Simulation summary

PET-OMat-S+D3(BJ) (machine-learned potential) gives MgLu2O4 [Fd-3m] a cell volume V of 748.6 Å³, a number of atoms in the cell of 56 and a volume per atom of 13.37 Å³. vdW-DF3-opt2 gives tetragonal stannic fluoride (SnF4) [I4/mmm] a volume of the conventional unit cell (10 atoms) of 133.1 Å³. r²SCAN+SOC predicts that InGa2BP3Sb [Amm2] has a unit cell volume of 336.9 Å³ and a number of atoms in the cell of 16. PET-OMat-S (machine-learned potential) predicts that Ti2FeB6 [R-3m] has a cell volume V (hexagonal axes, Z = 3) of 224.1 Å³ and a volume per atom of 8.298 Å³.